{"compound": "rhombohedral La₂Ir₇", "space_group": "No. 166", "method": "r2SCAN", "magnetic moment per formula unit [μB]": 0.00}